Calculated properties

Within DFT-r2SCAN, orthorhombic Cu2SiO3 [No. 44] is found to have a percent a-axis strain at 1% volumetric strain of 0.14, an axial strain εb (%) at a volume strain of 1% of 0.04 and a percent expansion of the c axis for 1% volume expansion of 0.82.
Within DFT-r2SCAN, tetragonal Sc4GeSe3 [No. 139] is found to have a percent a-axis strain at 1% volumetric strain of 0.31 and a percent expansion of the c axis for 1% volume expansion of 0.38.
tetragonal Al2IrO6 [No. 136] was studied in DFT-r2SCAN, where its percent a-axis strain at 1% volumetric strain equals 0.36 and its percent expansion of the c axis for 1% volume expansion equals 0.28.
Within DFT-r2SCAN, monoclinic Sr2Ru3O8 [No. 12] is found to have a percent a-axis strain at 1% volumetric strain of 0.53, an axial strain εb (%) at a volume strain of 1% of 0.24 and a percent expansion of the c axis for 1% volume expansion of 0.22.
tetragonal Ag2HgSiS4 [No. 121] was studied in DFT-r2SCAN, where its percent a-axis strain at 1% volumetric strain equals 0.34 and its percent expansion of the c axis for 1% volume expansion equals 0.33.
Within r2SCAN+U, TbCoO3 [Pnma] is found to have a percent a-axis strain at 1% volumetric strain of 0.40, an axial strain εb (%) at a volume strain of 1% of 0.29 and a percent expansion of the c axis for 1% volume expansion of 0.31.
Within DFT-r2SCAN, tetragonal LaCo2As2 [No. 139] is found to have a percent a-axis strain at 1% volumetric strain of 0.11 and a percent expansion of the c axis for 1% volume expansion of 0.78.
tetragonal AgGa2AsSe2 [No. 119] was studied in r2SCAN+rVV10, where its percent a-axis strain at 1% volumetric strain equals 0.36 and its percent expansion of the c axis for 1% volume expansion equals 0.28.
Within r2SCAN+rVV10, monoclinic Ge(SO4)2 [No. 15] is found to have a percent a-axis strain at 1% volumetric strain of 0.24, an axial strain εb (%) at a volume strain of 1% of 0.53 and a percent expansion of the c axis for 1% volume expansion of 0.01.
Within r2SCAN+rVV10, trigonal WMoSeS3 [No. 156] is found to have a percent a-axis strain at 1% volumetric strain of 0.11 and a percent expansion of the c axis for 1% volume expansion of 0.79.
Within DFT-r2SCAN, rhombohedral Ga2Hf5N3 [No. 166] is found to have a percent a-axis strain at 1% volumetric strain of 0.32 and a percent expansion of the c axis for 1% volume expansion of 0.37.
Within DFT-r2SCAN, GaAl4P5 [Imm2] is found to have a percent a-axis strain at 1% volumetric strain of 0.34, an axial strain εb (%) at a volume strain of 1% of 0.34 and a percent expansion of the c axis for 1% volume expansion of 0.32.